Computed values

Task: estimate the HSE06 with spin–orbit coupling result for mobile holes (h⁺) in cubic Ba2MgTeO6 (Fm-3m, no. 225).
Answer: 300 K Seebeck coefficient when doped to 1e+18 carriers per cubic centimeter 736 μV K⁻¹, 300 K Seebeck coefficient when doped to 1e+19 carriers per cubic centimeter 538 μV K⁻¹, 300 K Seebeck coefficient when doped to 1e+20 carriers per cubic centimeter 342 μV K⁻¹ and 300 K Seebeck coefficient when doped to 1e+21 carriers per cubic centimeter 156 μV K⁻¹

Task: estimate the HSE06 with spin–orbit coupling result for mobile holes (h⁺) in monoclinic AgGaTeS (Cc, no. 9).
Answer: 300 K Seebeck coefficient when doped to 1e+18 carriers per cubic centimeter 392 μV K⁻¹, 300 K Seebeck coefficient when doped to 1e+19 carriers per cubic centimeter 208 μV K⁻¹, 300 K Seebeck coefficient when doped to 1e+20 carriers per cubic centimeter 91 μV K⁻¹ and 300 K Seebeck coefficient when doped to 1e+21 carriers per cubic centimeter 73 μV K⁻¹

Q: What does r²SCAN with spin–orbit coupling give for holes in Mo2SeS3 (P3m1) (remark: The undoped crystal's own electrons and holes change the coefficient by 10 μV/K or more up to 10¹⁹ per cm³ at 900 K, and the second set's often at heavier doping and lower temperature too. Those values hang on the gap, and on giving electrons and holes the same relaxation time. r2SCAN usually makes a gap too narrow. HSE06 gives these bands a gap of 1.16 eV)?
A: The 300 K Seebeck coefficient when doped to 1e+18 carriers per cubic centimeter is 471 μV K⁻¹, the 300 K Seebeck coefficient when doped to 1e+19 carriers per cubic centimeter is 276 μV K⁻¹, the 300 K Seebeck coefficient when doped to 1e+20 carriers per cubic centimeter is 105 μV K⁻¹ and the 300 K Seebeck coefficient when doped to 1e+21 carriers per cubic centimeter is 29 μV K⁻¹.

Task: estimate the HSE06 result for conduction electrons in rock-salt HoBi.
Answer: 300 K Seebeck coefficient when doped to 1e+18 carriers per cubic centimeter -5 μV K⁻¹, 300 K Seebeck coefficient when doped to 1e+19 carriers per cubic centimeter -5 μV K⁻¹, 300 K Seebeck coefficient when doped to 1e+20 carriers per cubic centimeter -5 μV K⁻¹ and 300 K Seebeck coefficient when doped to 1e+21 carriers per cubic centimeter -8 μV K⁻¹

Task: estimate the HSE06 with spin–orbit coupling result for conduction electrons in orthorhombic SrCa3Si2 (Pmc2_1, no. 26).
Answer: 300 K Seebeck coefficient when doped to 1e+18 carriers per cubic centimeter -358 μV K⁻¹, 300 K Seebeck coefficient when doped to 1e+19 carriers per cubic centimeter -174 μV K⁻¹, 300 K Seebeck coefficient when doped to 1e+20 carriers per cubic centimeter -63 μV K⁻¹ and 300 K Seebeck coefficient when doped to 1e+21 carriers per cubic centimeter -40 μV K⁻¹

Task: estimate the HSE06 with spin–orbit coupling result for conduction electrons in monoclinic Ca2HfSnO6 (P2_1/c, no. 14).
Answer: 300 K Seebeck coefficient when doped to 1e+18 carriers per cubic centimeter -421 μV K⁻¹, 300 K Seebeck coefficient when doped to 1e+19 carriers per cubic centimeter -240 μV K⁻¹, 300 K Seebeck coefficient when doped to 1e+20 carriers per cubic centimeter -115 μV K⁻¹ and 300 K Seebeck coefficient when doped to 1e+21 carriers per cubic centimeter -46 μV K⁻¹

Q: What does HSE06 with spin–orbit coupling give for conduction electrons in tetragonal HgBeTe2 (I-42d, no. 122)?
A: The 300 K Seebeck coefficient when doped to 1e+18 carriers per cubic centimeter is -468 μV K⁻¹, the 300 K Seebeck coefficient when doped to 1e+19 carriers per cubic centimeter is -287 μV K⁻¹, the 300 K Seebeck coefficient when doped to 1e+20 carriers per cubic centimeter is -137 μV K⁻¹ and the 300 K Seebeck coefficient when doped to 1e+21 carriers per cubic centimeter is -39 μV K⁻¹.

Task: estimate the r²SCAN with spin–orbit coupling result for electrons in Rb3HSe2O8 (C2/c).
Answer: 300 K Seebeck coefficient when doped to 1e+18 carriers per cubic centimeter -421 μV K⁻¹, 300 K Seebeck coefficient when doped to 1e+19 carriers per cubic centimeter -229 μV K⁻¹ and 300 K Seebeck coefficient when doped to 1e+20 carriers per cubic centimeter -78 μV K⁻¹